Calculated properties

| Compound | Symmetry | Case | Functional | Remark | Result |
|---|---|---|---|---|---|
| Br₃Cl₃Cs₂InNa | Fmm2 | - | DFT (r2SCAN) | doubtful | hole effective mass (harmonic mean over directions) 1.267 mₑ |
| tin oxide (Sn₃O₄) | P2₁/c | +0.75% strain applied along the [001] axis | AK13 | - | effective mass of electrons 0.65 mₑ |
| Ba₂Mg₁₆Ag intermetallic | R3m | - | DFT (r2SCAN) | - | density of electronic states at εF 0.52 per eV per atom |
| FFeO₄S(001) | C2/c | top layer a half-occupied layer of Fe, then O | r2SCAN+U | - | ESS − EV (filled surface states) 0.53 eV; scalar surface stress ½ Tr f (positive if tensile) -0.4 N/m |